Computed values

ScRhAl2 (Cmcm) by r2SCAN -> aluminum electric field gradient (V_zz) 1.76 ×10²¹ V/m², aluminum electric field gradient (EFG) asymmetry parameter 0.26, Al NQCC (absolute value) 6.25 MHz, highest Al NQR frequency 1.85 MHz